Computed values

crystal & method & remark & Allen–Feldman thermal conductivity κ_AF at T = 600 K [W/m-K] \\
\hline
amorphous C94H6 at 3.468 g/cm³ & r2SCAN+rVV10 & a learned potential made the glass; the glass is under strong stress; this method failed its lab check; its conductivities tend to be low & 4.36 \\
glassy Ge₂₆Se₇₄ (at.%) & r2SCAN+rVV10 & a learned potential made the glass; this method failed its lab check; its conductivities tend to be low & 0.143 \\